Calculated properties

At the r2SCAN+rVV10 level, LiGaO2 [Pna21] shows an elastic constant C33 of 165 GPa, an elastic constant C44 of 52.7 GPa and an elastic constant C66 of 53.0 GPa.
At the PBEsol level, CrRh2 [P63/mmc] shows an elastic constant C33 of 529.2 GPa, an elastic constant C44 of 112.0 GPa, a Poisson's ratio (Voigt–Reuss–Hill average) of 0.267, a longitudinal sound speed in the polycrystalline material of 6.621 km/s, a S-wave velocity of the polycrystalline material of 3.734 km/s and a θ_D^el of 528.4 K.
At the PBEsol level, BaAu2Ga2 [I4/mmm] shows an elastic constant C33 of 87.59 GPa, an elastic constant C44 of 30.94 GPa, an orientationally averaged unscreened plasma frequency of 5.356 eV, an ω_p (basal plane) of 6.024 eV, a Drude ħω_p (c-axis component) of 3.673 eV and a mean ρ_0 × λ over crystal directions of 11.85 10⁻¹⁶ Ω m².
At the HSE06 level, SrNiSn2Si [I4mm] shows an elastic constant C33 of 126.6 GPa, an elastic constant C44 of 44.47 GPa, a Poisson's ratio (Voigt–Reuss–Hill average) of 0.254, a longitudinal sound speed in the polycrystalline material of 4.575 km/s, a S-wave velocity of the polycrystalline material of 2.627 km/s and a θ_D^el of 311.2 K.
At the GFN1-xTB (tight binding) level, MoSi7C8 [P3m1] shows an elastic constant C33 of 371.9 GPa, an elastic constant C44 of 94.91 GPa and a Poisson's ratio (Voigt–Reuss–Hill average) of 0.241.